{"formula": "Ca2Cd3", "sg": "#127", "case": "wavelength: 633, thickness: 10", "xc": "PBE", "smallest principal plasma frequency ħω_p [eV]": 4.94, "reflectance R at λ = 633 nm [%]": 69, "plasmonic FOM (−Re ε/Im ε) at 633 nm": 1.13, "L* value": 84, "color coordinate a*": 5, "CIE 1976 colour parameter b*": 3}